Calculated properties

r2SCAN+rVV10 gives monoclinic Y4OsCl4 (C2/c, no. 15) an E_above_hull of 0.0 meV/atom, an E_coh of 5.26 eV/atom, a density of 4.90 g/cm³ and an energy of formation including the spin-orbit interaction of -1.790 eV/atom.
r²SCAN gives Ca2MgMnSe4 (P2/m) an E_above_hull of 43 meV/atom, an E_coh of 4.12 eV/atom and a density of 4.27 g/cm³.
r2SCAN+rVV10 predicts that RbNa2Sn2Cl7 (Imm2) has an E_above_hull of 59 meV/atom, an E_coh of 3.28 eV/atom, a density of 3.04 g/cm³ and an energy of formation including the spin-orbit interaction of -1.672 eV/atom.
r2SCAN+rVV10 predicts that orthorhombic InSn2SbTe5 (Cmc2_1, no. 36) has an E_above_hull of 32 meV/atom, an E_coh of 3.01 eV/atom, a density of 6.18 g/cm³ and an energy of formation including the spin-orbit interaction of -0.237 eV/atom.